ordered Mg0.125Cd0.875Te (space group F-43m) by a fit to the RPA's screening (on r2SCAN's bands) → inverse range of the screening 1.12 Å⁻¹
MgAl2GeN4 (space group Pmn2_1) by a fit to the RPA's screening (on r2SCAN's bands) → inverse range of the screening 1.38 Å⁻¹
CuGeB6 (space group Cmce) by a fit to the RPA's screening (on r2SCAN's bands) → inverse range of the screening 1.42 Å⁻¹
cesium thallium fluoride (CsTl3F4) (space group Pm) by a fit to the RPA's screening (on r2SCAN's bands) → inverse range of the screening 1.22 Å⁻¹